DFT results

Calculations on Pd6Au2In (C2/m, No. 12) with r²SCAN yield a Pd 4d PDOS at E_F (states/eV/Pd atom) of 0.73, an Au 5d PDOS at E_F (states/eV/Au atom) of 0.16, an In 5s PDOS at E_F (states/eV/In atom) of 0.12 and an In 5p PDOS at E_F (states/eV/In atom) of 0.17.

Calculations on TaRh2 (Cmmm, No. 65) (-0.75% biaxial strain in the (100) plane) with r²SCAN yield a DOS near E_F (about ±0.2 eV) of 0.441 states/eV per atom, an E_strain of 2.049 meV atom⁻¹ and a direction-averaged in-plane stress σ_ip (positive for tension) of -2.885 GPa.

Calculations on amorphous Si70Al30 oxynitride with 26% N with r²SCAN+rVV10 (remark: a learned potential made the glass) yield a density ρ of 2.73 g/cm3.

Calculations on Ga2ThBr6 (Pnnm, No. 58) with r²SCAN+rVV10 yield an electron band mass of 36.00 mₑ.

With r²SCAN+U+rVV10 shifted to the HSE06 gap, we obtain for HgMnBr3 (C2/m) a threshold energy for direct absorption of 1 per micrometer of 3.28 eV, a computed absorption onset energy minus bandgap of 0.08 eV, a threshold energy for direct absorption of 10 per micrometer of 3.65 eV, a direct-transition absorption coefficient α(589 nm) of 0.00 per μm and a η_max of an ideal 0.5 μm thick solar cell (direct transitions only) of 2.3 %.

Calculations on MgPd4Ga2Al (R-3m) with r²SCAN yield a VLT (10 nm film) of 69 %, a hyperbolic bandwidth of 0.00 eV and an average interband ε₂ between 800 and 2500 nm of 12.

With r²SCAN+rVV10, we obtain for VSb3Se8 (R-3m, No. 166) (at 300 K) a wavenumber below which vibrational modes carry 50% of the heat current of 39 cm-1 and a wavenumber below which vibrational modes carry 90% of the heat current of 88 cm-1.

With r²SCAN+U, we obtain for ZnNiMoO(PO4)2 (Pnma, No. 62) a n(P 3p) per atom summed over filled states of 1.0, a P 3p-band center vs. VBM (occupied states) of -7.09 eV, a n(O 2p) per atom summed over filled states of 5.1 and an O 2p-band center vs. VBM (occupied states) of -4.80 eV.

With PBEsol, we obtain for the (11-20) surface of LaAuAs (P3m1) (4.4 Å film) a WF of 4.09 eV.

Calculations on LaSi3N5 (P2_12_12_1, No. 19) with r²SCAN yield an elastic constant C11 of 352 GPa, an elastic constant C12 of 117 GPa, an elastic constant C13 of 116 GPa, an elastic constant C22 of 348 GPa, an elastic constant C23 of 119 GPa and an elastic constant C33 of 228 GPa.

Calculations on BiAuO3 (Pbcm) with r²SCAN yield a formation energy of -0.76 eV/atom.

With r²SCAN with HSE06 band edges, we obtain for S-site F in FePS (P2_1/c, No. 14) a (+/0) CTL above the VBM of 0.55 eV and a (+/0) CTL below the CBM of 0.65 eV.

With r²SCAN, we obtain for Hf2Au6Zn (C2/m) a mean Bader atomic volume of hafnium of 12.8 Å³, a mean Bader atomic volume of gold of 20.5 Å³ and a mean Bader atomic volume of zinc of 12.4 Å³.

With r²SCAN+rVV10, we obtain for C10H16O3 (P21) a nearest-neighbour C–H distance of 1.09 Å and a nearest-neighbour C–O distance of 1.21 Å.

With r²SCAN+rVV10, we obtain for a film of Pt (111) on Sr4P2O (001), lattice match 3 (remark: this method failed a lab check: work of separation) an ideal work of separation of 1.96 J m-2.

Calculations on Ag2ScInSe4 (I-4) with HSE06 yield a computed min. direct gap of 2.23 eV and a computed E_gap with SO coupling of 2.15 eV.

With HSE06, we obtain for Al-site Hf in amorphous Al25Si12.5O62.5 (at.%) (remark: this method missed its lab check; a learned potential made the glass; HSE06 spreads holes too much in silica; only 2 of 6 sites gave a value) a standard deviation over sites of the vertical charge transition level above the VBM, charge +1 to 0 of 0.35 eV.

With r²SCAN, we obtain for dilute Ti-site Ba in Ti4ON3 (Pm-3m, No. 221) (remark: with a chemical potential of -1.0 eV for the replaced atom) a heat of solution ΔH_sol from the pure element of 5.85 eV.

Calculations on Rb2Ba2UO6 (C2/m, No. 12) with HSE06 yield a computed min. direct gap of 4.13 eV, a computed E_gap with SO coupling of 3.82 eV and a computed minimum direct band gap with spin-orbit coupling of 3.82 eV.

With r²SCAN+U+rVV10 shifted to the HSE06 gap, we obtain for Fr2NaMoI6 (Fm-3m, No. 225) a direct-transition absorption coefficient α(589 nm) of 0.00 per μm and a η_max of an ideal 0.5 μm thick solar cell (direct transitions only) of 3.7 %.

With HSE06, we obtain for N-site C in La3BO3N2 (Pnma, No. 62) (site 4c at 0.24 0.25 0.3) a (0/-) CTL above the VBM of 1.51 eV and a (0/-) CTL below the CBM of 0.64 eV.

Calculations on Aurivillius-phase strontium bismuth titanate (Cmc2_1, No. 36) with r²SCAN yield a strontium electric field gradient (V_zz) of 2.38 ×10²¹ V/m², a Sr-site field-gradient asymmetry parameter of 0.85, a magnitude of the Sr quadrupole coupling constant of 17.6 MHz and a Sr NQR frequency ν_NQR (highest line) of 2.75 MHz.

With PBEsol, we obtain for La2CdZnAs2O2 (P-4m2, No. 115) a min. optical phonon freq. at Γ (imag. as negative) of 54.47 cm-1.

Calculations on GdNiC2 (Amm2, No. 38) with r²SCAN yield an elastic constant C44 of 135 GPa, an elastic constant C55 of 92.8 GPa and an elastic constant C66 of 83.0 GPa.

Calculations on neutral antisite Li on the P sublattice in LiEuPSe4 (Ama2, No. 40) (28-atom cell, from the pure elements) with HSE06 (remark: doubtful: it includes the strain energy of another functional's geometry) yield an E_form of 1.11 eV.

With r²SCAN, we obtain for Ti6GeN(11-23) (R-3m, No. 166) a surface energy σ of 2.28 J m-2.

Calculations on barium zirconate (BaZrO3) (I4/mcm, No. 140) with r²SCAN with HSE06 band edges yield a p-type pinning level above the valence band edge of 0.86 eV and an n-type pinning energy below the conduction band minimum of -0.65 eV.

With r²SCAN+rVV10, we obtain for K5USe5 (C2/m) a nearest-neighbour U–Se distance of 2.72 Å and a nearest-neighbour K–Se distance of 3.10 Å.

With r²SCAN, we obtain for YPdPtIn (P-3m1, No. 164) a computed E_gap with SO coupling of 0.00 eV.

Calculations on Fe2Rh (P4/mmm, No. 123) with r²SCAN yield a Fe 3d PDOS at E_F (states/eV/Fe atom) of 0.33 and a Rh 4d PDOS at E_F (states/eV/Rh atom) of 0.12.

Calculations on Rb2ZrTe3O12 (R-3m, No. 166) with r²SCAN yield a n(Te 5p) per atom summed over filled states of 1.2, a Te 5p-band center vs. VBM (occupied states) of -5.58 eV, a n(O 2p) per atom summed over filled states of 5.0 and an O 2p-band center vs. VBM (occupied states) of -2.20 eV.

With r²SCAN, we obtain for Y2AlSiO5N (C2, No. 5) a density ρ of 4.20 g/cm3, a decomposition energy ΔE_d (compound minus competing phases) of 40 meV atom⁻¹ and an atomization energy per atom of 6.77 eV/atom.